monoclinic AuI3K [P21/c] by HSE -> theoretical least direct gap 0.87 eV, theoretical band gap with spin-orbit coupling 0.69 eV
cubic F6LiPuRb2 [Fm-3m] by HSE -> theoretical least direct gap 4.09 eV
orthorhombic OSeSrZn [P212121] by r²SCAN -> theoretical least direct gap 2.77 eV
monoclinic Ac2Na3NdTe6 [C2/m] by HSE (remark: 4f levels left out) -> theoretical least direct gap 2.20 eV, theoretical band gap with spin-orbit coupling 1.83 eV, theoretical least direct gap with spin-orbit coupling 1.99 eV